{"compound": "BaPd2SnAs (barium palladium tin arsenide)", "space_group": "P4/nmm, no. 129", "method": "r2SCAN meta-GGA", "energy above hull [meV/atom]": 43, "cohesive energy [eV/atom]": 4.07, "states at Fermi level [per eV per atom]": 0.51, "unenhanced Sommerfeld coefficient [mJ/(mol K²)]": 6.00, "density [g/cm³]": 8.03, "formation energy with spin-orbit coupling [eV/atom]": -0.797}
{"compound": "Sc-Rh compound Sc3Rh2", "system": "(0001)-oriented film, thickness ≈ 11 Å, Zr substituted for the outermost Sc", "method": "PBEsol+DMFT", "electronic heat capacity coefficient γ [mJ/(mol K²)]": 10.735}
{"compound": "Na-Ni compound Na2Ni3", "space_group": "C2/m, no. 12", "method": "PBEsol+DMFT", "electronic heat capacity coefficient γ [mJ/(mol K²)]": 87.20}
{"compound": "Ag2NiPO4", "space_group": "Pmn21", "method": "r2SCAN+U", "energy above hull [meV/atom]": 183, "states at Fermi level [per eV per atom]": 0.09, "unenhanced Sommerfeld coefficient [mJ/(mol K²)]": 1.76, "density [g/cm³]": 5.86}
{"compound": "NiV2O10P2", "space_group": "P21/c, no. 14", "method": "r2SCAN+U", "isochoric heat capacity (50 K) [J/(mol K)]": 26, "isochoric heat capacity (100 K) [J/(mol K)]": 88, "isochoric heat capacity (200 K) [J/(mol K)]": 189, "isochoric heat capacity (298 K) [J/(mol K)]": 246, "isochoric heat capacity (600 K) [J/(mol K)]": 326, "isochoric heat capacity (1000 K) [J/(mol K)]": 354}
{"compound": "Rh-Pt-Ag compound RhPtAg", "space_group": "P4/nmm, no. 129", "method": "r2SCAN meta-GGA", "energy above hull [meV/atom]": 33, "cohesive energy [eV/atom]": 4.69, "states at Fermi level [per eV per atom]": 0.78, "unenhanced Sommerfeld coefficient [mJ/(mol K²)]": 5.52, "density [g/cm³]": 14.67, "formation energy with spin-orbit coupling [eV/atom]": -0.017}
{"compound": "Ni-Pt-Ag compound NiPt3Ag5", "space_group": "Imm2, no. 44", "method": "PBEsol+DMFT", "electronic heat capacity coefficient γ [mJ/(mol K²)]": 17.613}
{"compound": "ordered Ta0.5Nb0.5C", "space_group": "I41/amd, no. 141", "method": "PBEsol+DMFT", "electronic heat capacity coefficient γ [mJ/(mol K²)]": 1.646}
{"compound": "Ba6Ga3O (barium gallium oxide)", "space_group": "P21, no. 4", "method": "r2SCAN meta-GGA", "energy above hull [meV/atom]": 62, "cohesive energy [eV/atom]": 3.15, "states at Fermi level [per eV per atom]": 0.30, "unenhanced Sommerfeld coefficient [mJ/(mol K²)]": 7.1, "density [g/cm³]": 4.46}
{"compound": "Sr2GaSbO6", "space_group": "I4/m", "method": "r2SCAN, harmonic", "ratio of the lowest phonon gap's upper edge to its lower (1 if there is no gap) by r2SCAN": 1.07, "zero-point energy by r2SCAN [meV per atom]": 59.5, "vibrational entropy at 298 K by r2SCAN [J/(mol K)]": 219}
{"compound": "TiCo2Si", "system": "(110) film, about 8 Å thick", "method": "PBEsol+DMFT", "electronic heat capacity coefficient γ [mJ/(mol K²)]": 14.408}
{"compound": "Ti3Co2Au", "space_group": "P4/mmm", "method": "r2SCAN meta-GGA", "energy above hull [meV/atom]": 57, "cohesive energy [eV/atom]": 4.86, "states at Fermi level [per eV per atom]": 0.72, "unenhanced Sommerfeld coefficient [mJ/(mol K²)]": 10.20, "density [g/cm³]": 8.74, "formation energy with spin-orbit coupling [eV/atom]": -0.386}
{"compound": "Al2Ir2Co2FeTi", "space_group": "P-4m2, no. 115", "method": "r2SCAN meta-GGA", "energy above hull [meV/atom]": 38, "cohesive energy [eV/atom]": 5.76, "states at Fermi level [per eV per atom]": 0.19, "unenhanced Sommerfeld coefficient [mJ/(mol K²)]": 3.60, "density [g/cm³]": 10.48, "formation energy with spin-orbit coupling [eV/atom]": -0.717}
{"compound": "Co-Pt-Cu compound Co3PtCu3", "space_group": "Imm2, no. 44", "method": "PBEsol+DMFT", "electronic heat capacity coefficient γ [mJ/(mol K²)]": 108.85}
{"compound": "GaCuSTe", "space_group": "I212121, no. 24", "method": "PET-OMAD-S (machine-learned potential)", "lowest optical phonon at the zone centre (negative if imaginary) [cm⁻¹]": 52.06, "mean linear thermal expansion coefficient at 300 K [10⁻⁶/K]": 7.929, "mean Grüneisen parameter at 300 K": 0.885, "heat capacity at constant pressure at 300 K [J/(mol K)]": 94.12, "entropy at 298.15 K [J/(mol K)]": 144.12}
{"compound": "Ca3Ir4Si4", "space_group": "I-43m", "method": "r2SCAN meta-GGA", "energy above hull [meV/atom]": 0.0, "cohesive energy [eV/atom]": 5.82, "states at Fermi level [per eV per atom]": 0.46, "unenhanced Sommerfeld coefficient [mJ/(mol K²)]": 11.8, "density [g/cm³]": 8.14, "formation energy with spin-orbit coupling [eV/atom]": -0.953}